## Hg3 S2 Se1 (C2/c), cell parameters taken from Pb₃S₂Se
GGA-PBEsol results
lowest ω_opt(Γ) (< 0 if imaginary): -53.23 cm-1